## orthorhombic TiMo (Cmmm, No. 65)
DFT-PBEsol results
unit cell volume: 61.52 Å³
number of atoms in the cell: 4
volume per atom: 15.38 Å³

## orthorhombic Co2Rh3NiAl6 (Immm, No. 71)
DFT-HSE06 results
unit cell volume (24 atoms): 295.6 Å³

## CdZnSSe (R3m)
PET-OMat-S (machine-learned potential) results
volume of the unit cell (hexagonal axes): 298.2 Å³
number of formula units Z: 3
volume per atom: 24.85 Å³

## monoclinic Na(NH3)BH4 (Cc, No. 9)
DFT-r2SCAN results
unit cell volume (Z = 4): 388.0 Å³